[DFT-PBEsol] NbCuAg2Te4 (space group No. 111): directionally averaged long-wavelength refractive index = 2.982